DFT results

Within r2SCAN+rVV10, glassy Sb41Se59 (remark: a learned potential made the glass; this method failed its lab check; its conductivities tend to be low) is found to have a vibrational thermal conductivity at 100 K in the Allen–Feldman model of 0.166 W m-1 K-1, a vibrational thermal conductivity at 150 K in the Allen–Feldman model of 0.178 W m-1 K-1, a vibrational thermal conductivity at 200 K in the Allen–Feldman model of 0.184 W m-1 K-1, a vibrational thermal conductivity at 250 K in the Allen–Feldman model of 0.187 W m-1 K-1, a vibrational thermal conductivity at 400 K in the Allen–Feldman model of 0.190 W m-1 K-1 and a vibrational thermal conductivity at 500 K in the Allen–Feldman model of 0.190 W m-1 K-1.
Within DFT (r2SCAN), orthorhombic NiMnS4 [Imma] is found to have an EFG Vzz (Ni) of -0.46 ×10²¹ V/m², a Ni quadrupolar asymmetry parameter ηQ of 0.19, an abs(CQ) for Ni of 1.79 MHz, a highest pure quadrupole resonance frequency of nickel of 0.901 MHz, an EFG Vzz (Mn) of -1.02 ×10²¹ V/m² and a Mn quadrupolar asymmetry parameter ηQ of 0.94.
tetragonal UAu2Si2 [P4/nmm] was studied in mBEEF (remark: not the ground state; doubtful: it includes the strain energy of another functional's geometry), where its formation energy per atom equals -0.12 eV/atom.
Within DFT (r2SCAN), monoclinic Na2ZrSe2S [C2/m] is found to have an n-type DOS effective mass of 0.77 m₀, a conduction-band effective DOS at 300 K of 1.7e+19 per cm³, an energy separation between the two lowest conduction bands of 0.25 eV, an effective mass of holes of 0.85 m₀, an effective hole mass for density of states calculations of 1.7 m₀ and an effective DOS Nv (T = 300 K) of 5.4e+19 per cm³.